DFT results

r²SCAN run on tetragonal HfVGe (P4/nmm, no. 129) finished: single-crystal elastic constant C11 = 200 GPa, single-crystal elastic constant C12 = 148 GPa, single-crystal elastic constant C13 = 80.5 GPa, single-crystal elastic constant C33 = 312 GPa, single-crystal elastic constant C44 = 106 GPa, single-crystal elastic constant C66 = 159 GPa